r2SCAN+rVV10 predicts that a Pt₂Si₃(0001) [P6₃/mmc]/NiSb(0001) [P6₃/mmc] stack, coincidence cell 4 has a d_min (film–substrate) of 2.16 Å and a work function of Pt₂Si₃ minus that of NiSb of -0.140 eV.

r2SCAN+rVV10 gives a NbAs₂(201̄) [C2/m]/CdSiAs₂(110) [I4̄2d] stack a d_min (film–substrate) of 2.51 Å and an interfacial dipole energy of 0.649 eV.

r2SCAN+rVV10 gives a ScAl₃(110) [Pm3̄m]/BaTe₂(112) [I4/mcm] stack a d_min (film–substrate) of 2.70 Å and an interfacial dipole energy of 0.0849 eV.

r2SCAN+rVV10 predicts that a HfGe₂(010) [Cmcm]/Cs₂S(100) [Pnma] stack has a d_min (film–substrate) of 3.87 Å and an interfacial dipole energy of 1.93 eV.